compound; space group; theory; remark; result
Au₂GeMgSe₄; I-4, #82; r2SCAN+rVV10; -; "cell volume (Z = 2) 400.6 Å³; volume per atom 25.04 Å³"
La2TiVS6; Fm-3m; SevenNet-l3i5 (machine-learned potential); -; unit-cell volume (40 atoms) 826.0 Å³
LaSe₃Zr; C2/m, #12; r2SCAN+rVV10; -; cell volume V (Z = 4) 515.6 Å³
Au₄HfHg; C2/m, #12; BEEF-vdW; doubtful: it relaxed to a cell whose proportions differ from the given one's by over 8%; "unit cell volume 240.3 Å³; number of formula units Z 2; volume per atom 20.02 Å³"
H₂KLiO₂; P-4m2, #115; r2SCAN; -; unit-cell volume (6 atoms) 69.04 Å³
VMnIr6; P-6m2; r2SCAN; -; "cell volume V 110.7 Å³; number of atoms in the cell 8; volume per atom 13.84 Å³"
YIrP2; I-4m2; optB88-vdW; -; unit cell volume (Z = 2) 147.7 Å³
CEuNi₃Sm₄; Pmmn, #59; r2SCAN; -; "cell volume 426.2 Å³; number of formula units Z 2"
Cl₅Mn₂NSr₂; P-42₁m, #113; r2SCANh; -; conventional cell volume (Z = 2) 483.4 Å³
Pb₂Te₃Tl₂; I2₁3, #199; r2SCAN+rVV10; -; conventional cell volume (28 atoms) 941.4 Å³
half-Heusler GaLiSi; -; r2SCAN; -; "volume of the unit cell 198.0 Å³; number of atoms in the cell 12; volume per atom 16.50 Å³"
PbSe₄Sr₃; Pm-3m, #221; PBEsol; -; "unit-cell volume (Z = 1) 235.6 Å³; volume per atom 29.46 Å³"
BaNiIn3; I4mm; r2SCAN; -; "conventional cell volume 258.2 Å³; number of atoms in the cell 10"
TaTe₄V; P2/m, #10; PBEsol; -; unit cell volume (6 atoms) 151.2 Å³
CoLi₅Mn₂Ni₂O₁₀; P1, #1; r2SCAN+U; -; volume of the conventional unit cell (20 atoms) 169.6 Å³
GdCdAsO; P4/nmm; PBEsol; -; "conventional cell volume 149.4 Å³; number of atoms in the cell 8; volume per atom 18.68 Å³"
BGaNP; P3m1, #156; MACE-MPA-0 (machine-learned potential); -; cell volume (Z = 1) 48.67 Å³
BaMg2Bi2; P-3m1; r2SCAN+rVV10; -; volume of the unit cell (5 atoms) 168.9 Å³
CsSe₄TmZr; P-1, #2; r2SCAN+rVV10; -; "volume of the unit cell 465.1 Å³; number of formula units Z 2"
Au₆GaSi₂; P-62m, #189; PBEsol; -; cell volume (9 atoms) 148.5 Å³
Al₄Lu₃Y; Im-3m, #229; r2SCAN-L; -; unit cell volume (16 atoms) 347.0 Å³
BaNbO₆PbTa; I4/mmm, #139; r2SCAN; -; "volume of the conventional unit cell 543.4 Å³; number of atoms in the cell 40"
CuF₆KRh; Imma, #74; r2SCAN; -; "cell volume V 546.8 Å³; number of atoms in the cell 36"
AgF2; Immm; rev-vdW-DF2; -; "cell volume 86.12 Å³; number of formula units Z 2; volume per atom 14.35 Å³"